DFT results

Within r2SCAN+rVV10, C15H17Br2FeN2O3 (P-1) is found to have an electrons per atom (filled shells, N 2p) of 3.5, a band centre from the valence band top (filled shells, N 2p) of -5.34 eV, an electrons per atom (filled shells, H 1s) of 0.7, a band centre from the valence band top (filled shells, H 1s) of -6.06 eV, an electrons per atom (filled shells, Fe 3d) of 5.8 and a band centre from the valence band top (filled shells, Fe 3d) of -4.15 eV.
VWCo6 (P-6m2) was studied in DFT (r2SCAN), where its electrons per atom (filled shells, V 3d) equals 3.9, its band centre from the Fermi level (filled shells, V 3d) equals -2.52 eV, its electrons per atom (filled shells, W 5d) equals 5.1, its band centre from the Fermi level (filled shells, W 5d) equals -3.71 eV, its electrons per atom (filled shells, Co 3d) equals 7.9 and its band centre from the Fermi level (filled shells, Co 3d) equals -2.24 eV.
triclinic C10H24ClGaN2O2 (#2) was studied in r2SCAN+rVV10, where its electrons per atom (filled shells, Cl 3p) equals 5.5 and its band centre from the valence band top (filled shells, Cl 3p) equals -2.07 eV.
Within r2SCAN+rVV10, triclinic C6H16F2N2O6SU (#2) is found to have an electrons per atom (filled shells, N 2p) of 3.9, a band centre from the valence band top (filled shells, N 2p) of -6.52 eV, an electrons per atom (filled shells, H 1s) of 0.6, a band centre from the valence band top (filled shells, H 1s) of -4.79 eV, an electrons per atom (filled shells, U 6d) of 1.6 and a band centre from the valence band top (filled shells, U 6d) of -3.32 eV.
monoclinic NaC2O3N2H3 (#11) was studied in DFT (r2SCAN), where its electrons per atom (filled shells, C 2p) equals 2.8, its band centre from the valence band top (filled shells, C 2p) equals -5.87 eV, its electrons per atom (filled shells, O 2p) equals 4.6, its band centre from the valence band top (filled shells, O 2p) equals -4.26 eV, its electrons per atom (filled shells, N 2p) equals 2.7 and its band centre from the valence band top (filled shells, N 2p) equals -6.05 eV.
Within DFT (r2SCAN), monoclinic Ag2In3Sn4 (#12) is found to have an electrons per atom (filled shells, Sn 5s) of 1.5, a band centre from the Fermi level (filled shells, Sn 5s) of -6.89 eV, an electrons per atom (filled shells, Sn 5p) of 2.6 and a band centre from the Fermi level (filled shells, Sn 5p) of -2.92 eV.
Within DFT (r2SCAN), Sr2Al7Ge (P4mm) is found to have an electrons per atom (filled shells, Al 3p) of 2.3, a band centre from the Fermi level (filled shells, Al 3p) of -3.47 eV, an electrons per atom (filled shells, Ge 4s) of 1.4, a band centre from the Fermi level (filled shells, Ge 4s) of -9.27 eV, an electrons per atom (filled shells, Ge 4p) of 3.2 and a band centre from the Fermi level (filled shells, Ge 4p) of -3.64 eV.
orthorhombic SrLaAsO (#26) was studied in r2SCAN+rVV10, where its electrons per atom (filled shells, La 5d) equals 1.6, its band centre from the valence band top (filled shells, La 5d) equals -2.61 eV, its electrons per atom (filled shells, La 4f) equals 0.2, its band centre from the valence band top (filled shells, La 4f) equals -2.09 eV, its electrons per atom (filled shells, As 4s) equals 1.6 and its band centre from the valence band top (filled shells, As 4s) equals -9.35 eV.
Within r2SCAN+rVV10, trigonal ZnInSbF6 (#143) is found to have an electrons per atom (filled shells, Sb 5s) of 1.7, a band centre from the valence band top (filled shells, Sb 5s) of -7.11 eV, an electrons per atom (filled shells, Sb 5p) of 1.2, a band centre from the valence band top (filled shells, Sb 5p) of -5.75 eV, an electrons per atom (filled shells, F 2p) of 5.6 and a band centre from the valence band top (filled shells, F 2p) of -5.10 eV.
Within DFT (r2SCAN), rhombohedral Ag2BiTeO6 (#148) is found to have an electrons per atom (filled shells, Te 5s) of 0.7, a band centre from the Fermi level (filled shells, Te 5s) of -10.11 eV, an electrons per atom (filled shells, Te 5p) of 1.3, a band centre from the Fermi level (filled shells, Te 5p) of -5.98 eV, an electrons per atom (filled shells, O 2p) of 5.0 and a band centre from the Fermi level (filled shells, O 2p) of -3.15 eV.
Within DFT (r2SCAN), CrNi7 (P4/mmm) is found to have an electrons per atom (filled shells, Cr 3d) of 5.1, a band centre from the Fermi level (filled shells, Cr 3d) of -2.66 eV, an electrons per atom (filled shells, Ni 3d) of 8.8 and a band centre from the Fermi level (filled shells, Ni 3d) of -2.28 eV.
Within DFT (r2SCAN), YbZn13 (Fm-3c) is found to have an electrons per atom (filled shells, Yb 5d) of 2.8, a band centre from the Fermi level (filled shells, Yb 5d) of -3.31 eV, an electrons per atom (filled shells, Yb 4f) of 13.8, a band centre from the Fermi level (filled shells, Yb 4f) of -0.37 eV, an electrons per atom (filled shells, Zn 3d) of 10 and a band centre from the Fermi level (filled shells, Zn 3d) of -8.14 eV.
Within r2SCAN+rVV10, rhombohedral Li3NpCl8 (#166) is found to have an electrons per atom (filled shells, Np 6d) of 2.4, an electrons per atom (filled shells, Np 5f) of 3.8, an electrons per atom (filled shells, Cl 3p) of 5.4 and a band centre from the valence band top (filled shells, Cl 3p) of -2.09 eV.
monoclinic BaIn(AsO4)2 (#12) was studied in DFT (r2SCAN), where its electrons per atom (filled shells, As 4s) equals 0.5, its band centre from the Fermi level (filled shells, As 4s) equals -7.77 eV, its electrons per atom (filled shells, As 4p) equals 1.2, its band centre from the Fermi level (filled shells, As 4p) equals -4.09 eV, its electrons per atom (filled shells, O 2p) equals 4.9 and its band centre from the Fermi level (filled shells, O 2p) equals -1.93 eV.
triclinic V2Si4O11 (#2) was studied in r2SCAN+U, where its electrons per atom (filled shells, V 3d) equals 3.1, its band centre from the valence band top (filled shells, V 3d) equals -2.24 eV, its electrons per atom (filled shells, Si 3p) equals 0.9, its band centre from the valence band top (filled shells, Si 3p) equals -6.23 eV, its electrons per atom (filled shells, O 2p) equals 5.1 and its band centre from the valence band top (filled shells, O 2p) equals -4.46 eV.
Within r2SCAN+rVV10, orthorhombic SnGe2TeSe2 (#36) is found to have an electrons per atom (filled shells, Sn 5s) of 1.8, a band centre from the valence band top (filled shells, Sn 5s) of -6.34 eV, an electrons per atom (filled shells, Sn 5p) of 2.0, an electrons per atom (filled shells, Ge 4s) of 1.9, a band centre from the valence band top (filled shells, Ge 4s) of -7.53 eV and an electrons per atom (filled shells, Ge 4p) of 2.0.